DFT results

An Al atom occupying a Be lattice site (Al<sub>Be</sub>) in monoclinic RbBe<sub>2</sub>P<sub>3</sub>O<sub>10</sub> (C2/c, monoclinic) (in the growth that favours it most) was studied in r2SCAN with HSE06 band edges, where its defect formation energy E^f for a mid-gap Fermi level equals 0.78 eV.